Computed values

| compound | space group | system | functional | result |
|---|---|---|---|---|
| AgCd₂AlTe₄ | I4̄2m | Co dopant on an Al site (Co_Al) | r2SCAN+rVV10, against HSE06's band edges | defect's acceptor level, above the valence-band top 0.43 eV; defect's deepest level, from the nearer band edge 0.43 eV |
| CuBe2InTe4 | I-4 | Sb on Te's site | r2SCAN+rVV10, against HSE06's band edges | defect's acceptor level, above the valence-band top 0.44 eV; defect's deepest level, from the nearer band edge 0.44 eV; peak energy of the acceptor's emission 1.07 eV; defect's classical barrier to capture 2.00 eV |